{"compound": "Mg₂SnGeO₆", "space_group": "C2/m", "method": "SCAN+rVV10", "calculated band gap [eV]": 3.1}